Calculated properties

formula & space group & system & experiment & theory & remark & result \\
\hline
Cu$_{4}$GaTe$_{5}$ & R3m & - & - & r²SCAN+rVV10 & - & energy above hull 50 meV/atom; cohesive energy 3.33 eV/atom; states at Fermi level 0.56 per eV per atom; unenhanced Sommerfeld coefficient 13.2 mJ/(mol K²); density 6.28 g/cm³; formation energy with spin-orbit coupling -0.119 eV/atom \\
Y$_{6}$BeBr$_{12}$ & R-3 & - & - & a learned potential, harmonic, at constant volume, on a structure that the potential relaxed and DFT didn't & - & harmonic heat capacity at 298 K by a learned potential 450 J/(mol K) \\
SrFe2Se6 & P-31m & at 1 GPa & - & PBEsol+DMFT & doubtful: the cells may differ in a second way, such as a distortion that only some of them made, so their differences needn't come from the stated change & electronic heat capacity coefficient γ 57.420 mJ/(mol K²) \\
MgPdAuIn & F-43m & - & - & r²SCAN & - & energy above hull 30 meV/atom; cohesive energy 3.47 eV/atom; states at Fermi level 0.28 per eV per atom; unenhanced Sommerfeld coefficient 2.60 mJ/(mol K²); density 10.5 g/cm³; formation energy with spin-orbit coupling -0.568 eV/atom \\
ordered NbW$_{0.25}$Mo$_{0.75}$ & P4/mmm & - & - & r²SCAN & - & energy above hull 9 meV/atom; cohesive energy 6.43 eV/atom; states at Fermi level 0.56 per eV per atom; unenhanced Sommerfeld coefficient 2.64 mJ/(mol K²); density 10.47 g/cm³; formation energy with spin-orbit coupling -0.103 eV/atom \\
HfCu$_{6}$Si$_{2}$ & P4/mmm & - & - & r²SCAN, harmonic, at constant volume & - & harmonic heat capacity at 298 K by r2SCAN 205.2 J/(mol K) \\
BaAg$_{2}$GeTe$_{4}$ & I222 & - & - & r²SCAN+rVV10 & - & energy above hull 18 meV/atom; cohesive energy 3.42 eV/atom; states at Fermi level 0.05 per eV per atom; unenhanced Sommerfeld coefficient 0.88 mJ/(mol K²); density 6.08 g/cm³; formation energy with spin-orbit coupling -0.587 eV/atom \\
alpha-B & R-3m & at a pressure of 2.5 GPa & B (hexagonal) at ambient pressure: standard entropy 5.9 J/(mol K) (298 K) & PET-OMAD-S (machine-learned potential) & - & entropy at 298.15 K 5.151 J/(mol K) \\
Sr$_{6}$InGe$_{2}$ & Immm & - & - & r²SCAN & - & energy above hull 60 meV/atom; cohesive energy 2.84 eV/atom; states at Fermi level 0.37 per eV per atom; unenhanced Sommerfeld coefficient 7.83 mJ/(mol K²); density 3.94 g/cm³ \\
Na2CrTiSe4 & P2/m & - & - & r²SCAN & - & energy above hull 13 meV/atom; cohesive energy 3.79 eV/atom; states at Fermi level 0.28 per eV per atom; unenhanced Sommerfeld coefficient 5.20 mJ/(mol K²); density 4.53 g/cm³ \\
BaAg3Au & I4mm & - & - & r²SCAN & - & energy above hull 56 meV/atom; cohesive energy 3.11 eV/atom; states at Fermi level 0.29 per eV per atom; unenhanced Sommerfeld coefficient 3.45 mJ/(mol K²); density 8.90 g/cm³; formation energy with spin-orbit coupling -0.291 eV/atom \\
NaNbS$_{2}$ & P6$_{3}$/mmc & - & - & PET-OMAD-S (machine-learned potential) & - & lowest optical phonon at the zone centre (negative if imaginary) 51.45 cm⁻¹; mean linear thermal expansion coefficient at 300 K 12.07 10⁻⁶/K; thermal expansion coefficient across the c axis at 300 K 5.824 10⁻⁶/K; thermal expansion coefficient along the c axis at 300 K 24.58 10⁻⁶/K; mean Grüneisen parameter at 300 K 1.321; heat capacity at constant pressure at 300 K 89.76 J/(mol K) \\